Calculated properties

monoclinic Ge6S3SeTe2 [C2/m, #12]; LDA; unit-cell volume (24 atoms): 507.6 Å³
tetragonal HfIrCuSn [I-4m2, #119]; PBEsol; unit-cell volume (8 atoms): 131.5 Å³
TiNbMo2O6 [R3]; CHGNet 0.3.0 (machine-learned potential) (remark: doubtful: it relaxed to a cell whose proportions differ from the given one's by over 8%); unit-cell volume (hexagonal axes): 357.5 Å³; number of formula units Z: 3
trigonal CsYCdCl6 [P312, #149]; r2SCAN+rVV10; unit-cell volume: 308.7 Å³; number of formula units Z: 1
orthorhombic Fe2PtCo [Pmmm, #47]; PBEsol; unit-cell volume: 48.64 Å³; number of formula units Z: 1
monoclinic Ag2W3Mo3O16 [C2, #5]; PBEsol; unit-cell volume (48 atoms): 552.7 Å³
rutile ruthenium dioxide; SCAN+rVV10; unit-cell volume (6 atoms): 61.98 Å³; volume per atom: 10.33 Å³
hexagonal CaIrB [P-6m2, #187]; r²SCAN; unit-cell volume: 50.28 Å³; number of atoms in the cell: 3
trigonal SnMo3S5Te3 [P3m1, #156]; r2SCAN+D3(BJ); unit-cell volume: 266.0 Å³; number of atoms in the cell: 12
orthorhombic Rb5H4Cl [Immm, #71]; r2SCAN+rVV10; unit-cell volume (20 atoms): 573.8 Å³; volume per atom: 28.69 Å³
scheelite-type lead tungstate; r²SCAN; unit-cell volume: 362.4 Å³; number of atoms in the cell: 24
monoclinic ZrTe2I2 [C2/m, #12]; r2SCAN+rVV10; unit-cell volume (Z = 4): 701.8 Å³
hexagonal KGeAs [P6_3mc, #186]; r2SCAN+rVV10; unit-cell volume: 160.6 Å³; number of atoms in the cell: 6
monoclinic Ni3AgSn2Sb [Cm, #8]; PBEsol; unit-cell volume: 236.4 Å³; number of formula units Z: 2; volume per atom: 16.88 Å³
trigonal MgCdS2 [P3m1, #156]; RPBE; unit-cell volume: 101.4 Å³; number of atoms in the cell: 4
rhombohedral Cu3Se2 [R32, #155]; r²SCAN; unit-cell volume (hexagonal axes): 252.1 Å³; number of formula units Z: 3
orthorhombic BaPdSi2 [Pmmn, #59]; r²SCAN; unit-cell volume (8 atoms): 182.7 Å³
half-Heusler ZrPtSn; PBE0; unit-cell volume (12 atoms): 257.0 Å³
tetragonal CaIn2Zn3 [P4/mmm, #123]; PET-OMAD-S (machine-learned potential); unit-cell volume (Z = 1): 125.1 Å³
cubic Bi2Mn2O7 [Fd-3m, #227]; r2SCAN+U; unit-cell volume (Z = 8): 1045 Å³
rhombohedral TaSiC2 [R3m, #160]; PBE; unit-cell volume (hexagonal axes): 148.9 Å³; number of formula units Z: 3
orthorhombic Ru2CoNiAl4 [Immm, #71]; vdW-DF2; unit-cell volume (32 atoms): 427.4 Å³; volume per atom: 13.36 Å³
alpha-PbO [P4/nmm]; optB86b-vdW; unit-cell volume: 81.36 Å³; number of atoms in the cell: 4
TaNbW2 [Fm-3m]; rMS-RPBEl; unit-cell volume: 266.6 Å³; number of atoms in the cell: 16; volume per atom: 16.66 Å³
orthorhombic MgCdHf2Bi2 [Cmcm, #63]; PET-OMat-S (machine-learned potential); unit-cell volume: 604.0 Å³; number of formula units Z: 4
triclinic NbPd4Cu2 [P1, #1]; r²SCAN; unit-cell volume: 200.9 Å³; number of formula units Z: 2; volume per atom: 14.35 Å³
PtBr2 [Pnnm]; r²SCAN; unit-cell volume: 190.7 Å³; number of formula units Z: 2
trigonal RuIr2Ni [P3m1, #156]; PBEsol; unit-cell volume (Z = 1): 52.56 Å³
Be3B14 [P1]; r2SCANh; unit-cell volume (17 atoms): 121.4 Å³; volume per atom: 7.140 Å³
monoclinic Zr3S3SeTe2 [Cm, #8]; optPBE-vdW; unit-cell volume: 493.7 Å³; number of formula units Z: 2; volume per atom: 27.43 Å³
Fe2Ir2Pd3 [R3m]; MACE-MPA-0 (machine-learned potential); unit-cell volume (hexagonal axes, 21 atoms): 299.3 Å³; volume per atom: 14.25 Å³
orthorhombic MoCoB2 [Pnma, #62]; r²SCAN; unit-cell volume (16 atoms): 145.7 Å³